Computed values

K2AgCuTe2 [P-6m2] by PET-MAD-S 1.6+D3(BJ) (machine-learned potential) => unit cell volume 176.4 Å³, number of atoms in the cell 6
Mo2AlC [R-3m] by LDA => unit cell volume (hexagonal axes, 12 atoms) 156.2 Å³
CoCu8 [I4/mmm] by PET-OMat-S (machine-learned potential) => unit cell volume (18 atoms) 210.4 Å³
K2Si4O9 [P-1] by r²SCAN => unit cell volume 473.4 Å³, number of atoms in the cell 30, volume per atom 15.78 Å³
M-LiTa3O8 by r²SCAN => unit cell volume 550.1 Å³, number of atoms in the cell 48
PbMgS2 [R-3m] by PBEsol => unit cell volume (hexagonal axes, Z = 3) 257.7 Å³
Hf2ZrFe4Ge4 [Immm] by r²SCAN (remark: doubtful) => unit cell volume 340.9 Å³, number of atoms in the cell 22
Ti2ZrRuN4 [P-6m2] by HSE12 => unit cell volume (8 atoms) 82.57 Å³, volume per atom 10.32 Å³